First-principles data

F6GeMg [P312, #149]
functional: DFT (r2SCAN)
computed VBM–CBM gap: 7.03 eV

ZrMnFeSi2 [I-4m2]
functional: DFT (r2SCAN)
bulk modulus K: 136 GPa